According to HSE06 + spin-orbit coupling, valence-band holes in BaLaAuS3 (#63) has a peak τ-scaled power factor σS²/τ at 300 K of 6.7 ×10¹⁰ W/(m K² s), a peak τ-scaled power factor σS²/τ at 600 K of 19 ×10¹⁰ W/(m K² s) and a peak τ-scaled power factor σS²/τ at 900 K of 30 ×10¹⁰ W/(m K² s).
According to r2SCAN with HSE06 band edges, silicon replacing boron in Pb6B10O21 (#2) (2i site, fractional coordinates 0.44, 0.57, 0.8, growth regime where this defect forms most readily) has a formation energy (charge +1, Fermi level at VBM) of -1.34 eV, a formation energy (charge 0, Fermi level at VBM) of 1.97 eV and a formation energy (charge -1, Fermi level at VBM) of 6.05 eV.
At the r2SCAN+rVV10 level, CsBeGaI4 (P21/m) shows an electric field gradient V_zz at Cs of 3.50 ×10²¹ V/m², a η of the EFG at Cs of 0.24, a magnitude of e²qQ/h at the Cs site of 0.290 MHz, a maximum cesium nuclear quadrupole resonance (NQR) frequency of 0.062 MHz, an electric field gradient V_zz at Be of 0.028 ×10²¹ V/m² and a η of the EFG at Be of 0.39.
According to HSE06, Pr2WN4 (#70) (remark: 4f levels left out) has a calculated E_g of 2.15 eV.
According to r2SCAN, Ti3NbZn (#12) has an average QTAIM charge of Ti of 0.72 e, an average QTAIM charge of Nb of -0.99 e and an average QTAIM charge of Zn of -1.16 e.
According to r2SCAN+rVV10, triclinic Nb2Se9(001) covered by orthorhombic Sb2Se3(100) has a work of separation (WoS) of 0.21 J/m², a minimum atom–atom distance between film and substrate of 3.24 Å and an interfacial dipole of -0.32 eV.
According to r2SCAN, TiNb4In (#65) has a cell volume per atom of 18.2 Å^3/atom.
At the rSCAN level, CoPS (P213) shows a calculated E_g of 1.40 eV. Experiment gives CoPS (pyrite-type derivative, tetragonal) a band gap of 0.4 eV (298 K).